First-principles data

compound  space group  functional  remark  result
Al$_{3}$B$_{3}$As$_{4}$Sb$_{2}$  P3m1  AM05  -  unit cell volume (Z = 1) 236.9 Å³
HfNi$_{2}$Si$_{2}$  I4/mmm  PBE  -  unit cell volume (Z = 2) 137.4 Å³
GaB3N3P  Pmm2  PBE+D3(BJ)  -  unit cell volume 92.95 Å³; number of formula units Z 1; volume per atom 11.62 Å³
HgZnTe2  P3m1  Stillinger-Weber (force field)  -  unit cell volume (4 atoms) 123.5 Å³; volume per atom 30.88 Å³
ordered In$_{0.25}$Al$_{0.75}$P  Pmm2  HISS  -  unit cell volume (8 atoms) 171.3 Å³
IrAuIn$_{2}$  Fm$\bar{3}$m  r2SCAN  -  unit cell volume 289.7 Å³; number of atoms in the cell 16
Al$_{3}$PSeS$_{2}$  Cm  r2SCAN+rVV10  -  unit cell volume 322.8 Å³; number of formula units Z 2
Y3InS  Cmcm  PET-OMat-S (machine-learned potential)  -  unit cell volume (20 atoms) 530.4 Å³
AlNi$_{5}$  Cmmm  r2SCAN  doubtful  unit cell volume (12 atoms) 129.7 Å³
Mg$_{2}$VO$_{3}$  C2/m  r2SCAN+U  -  unit cell volume (Z = 4) 229.2 Å³; volume per atom 9.550 Å³
HfTi$_{2}$N$_{4}$  P2/c  r2SCAN  -  unit cell volume (Z = 2) 161.6 Å³
Rb$_{2}$ReBr$_{6}$  Fm$\bar{3}$m  LDA  not the ground state  unit cell volume (Z = 4) 1043 Å³